Computed values

crystal; symmetry; method; Fermi-level density of states [per eV per atom]
tetragonal PdRhTa; I4mm, No. 107; r²SCAN; 0.53
rhombohedral Eu₃SbO₆; R-3, No. 148; r²SCAN; 1.20
rhombohedral PbCr₃B₄O₁₂; R32, No. 155; r2SCAN+U; 0.043
tetragonal ZnHf₄Ge; P4/mcc, No. 124; r²SCAN; 0.87
Cu7Ag; Pmmm; r²SCAN; 0.28
Ag3Au; Pmmm; r²SCAN; 0.26
tetragonal GaFeTa₄; P4/mcc, No. 124; r²SCAN; 0.63
Ca7Ni4Ge13; P4/m; r²SCAN; 0.42
YNi4Ge; Cmmm; r²SCAN; 0.65
hexagonal Al₃FeHf₃Si₂; P-62m, No. 189; r²SCAN; 0.55
monoclinic WNb₂Ta; P2/m, No. 10; r²SCAN; 1.02
hexagonal Sn₂Ga₃RuSc₃; P-62m, No. 189; r²SCAN; 0.26
Y2RhPt; Amm2; r²SCAN; 0.52
orthorhombic SnTi₆Sb; Amm2, No. 38; r²SCAN; 0.55
triclinic Cr₁₁NiS₁₆; P-1, No. 2; r²SCAN; 0.21
orthorhombic Ga₂Sc₅As₂; Cmce, No. 64; r²SCAN; 0.54